Calculated properties

Within DFT (r2SCAN), Ac$_2$SeO$_6$ in Fm$\bar{3}$m is found to have a conduction-band density-of-states effective mass of 0.49 m_0, an effective density of states in the conduction band at room temperature of 8.7e+18 cm^-3, a CB1–CB2 separation of 1.39 eV, an effective hole mass of 2.6 m_0, an effective hole mass for density of states calculations of 14 m_0 and a N$_v$ at room temperature of 1.3e+21 cm^-3. IrSF in P3m1 was studied in SCAN (remark: doubtful), where its CBM effective mass equals 3.07 m_0. Within DFT (r2SCAN), Ti$_3$VMn$_2$ in P4/mmm is found to have an absolute value of the nuclear quadrupole coupling constant of manganese of 11.4 MHz and a highest ν$_{NQR}$(Mn) of 3.43 MHz. Cr2F5 in C2/c was studied in r2SCAN+U shifted to the HSE06 gap, where its calculated blueshift of the absorption onset from the bandgap equals 0.01 eV, its absorption threshold for vertical transitions at α = 10 μm⁻¹ equals 4.29 eV, its coefficient of direct absorption for 589 nm light equals 0.00 per μm and its ideal solar cell efficiency for a 0.5 μm thick absorber with direct absorption only equals 5.8 %. A K$_{Ba}$ center in Ba$_2$Si (dibarium silicide) in Pnma (Wyckoff 4c, x = 0.02, y = 0.25, z = 0.17, in the chemical potential limit that most favors the defect) was studied in r2SCAN with HSE06 band edges, where its formation energy ΔE$_f$ with the Fermi level at the center of the bandgap equals 0.69 eV. Within r2SCAN+rVV10, BaAu$_2$BiSb in P2$_1$/m is found to have an unscreened plasma energy of the conduction electrons of 3.77 eV, an unscreened plasma energy (minimum over polarisation directions) of 2.23 eV, a position of the lowest plasmon resonance of 10.93 eV, a percentage of solar radiation absorbed by an opaque slab of 46 %, a T$_{vis}$ of a 10 nm film of 29 % and an energy width ΔE of the hyperbolic window of 0.00 eV. Os(0001) deposited on WO$_3$(010) (monoclinic tungsten trioxide type) was studied in r2SCAN+rVV10 (remark: this method failed a lab check: a work of adhesion's change between two substrates), where its interfacial work of separation equals 0.880 J/m^2, its work of adhesion (capped at twice the metal surface energy) equals 0.884 J/m^2 and its angle of contact equals 139 degrees. YCu$_2$ScO$_2$Se$_2$ in P4mm was studied in DFT (r2SCAN), where its E$_{hull}$ equals 52 meV per atom, its cohesive energy equals 5.42 eV per atom and its mass density equals 6.01 g/cm^3. Within r2SCAN+rVV10, Rb$_2$HgO$_2$(001) deposited on Ca$_3$SnO(110) is found to have an interfacial work of separation of 0.93 J/m^2, a minimum distance across the interface d$_{min}$ of 2.16 Å and an interface dipole Δ of -1.39 eV. PbGe$_2$Cl$_6$ in C2/c was studied in r2SCAN+rVV10, where its formation energy equals -1.06 eV per atom. TbMn$_2$O$_5$ in Pbam was studied in r2SCAN+U, where its conduction-band density-of-states effective mass equals 4.8 m_0, its effective density of states in the conduction band at room temperature equals 2.7e+20 cm^-3, its energy separation to the next conduction band of the same spin equals 0.00 eV, its effective hole mass equals 6.4 m_0, its effective hole mass for density of states calculations equals 6.8 m_0 and its N$_v$ at room temperature equals 4.4e+20 cm^-3. Within hybrid DFT (HSE06), MgSiPSb in I2$_1$2$_1$2$_1$ (keeping the MgSiPAs lattice) is found to have a wavenumber of the lowest-lying optical phonon at the Brillouin zone centre (negative if imaginary) of 49.25 cm-1. Within hybrid DFT (HSE06), GdYI6 in C2 is found to have a calculated E$_{gap}$ of 3.36 eV. InAuSn in F$\bar{4}$3m was studied in DFT (r2SCAN), where its formation energy equals -0.19 eV per atom. Within DFT (r2SCAN), HfTaMn in Imma is found to have a log-log slope of magnetic moment versus volume of 4.22 and a bulk modulus −V(∂P/∂V) of 127 GPa. Within r2SCAN with spin–orbit coupling, Li$_2$SrCeF$_8$ in I$\bar{4}$ is found to have a VB spin splitting of 18 meV and a conduction-band spin splitting of 10 meV.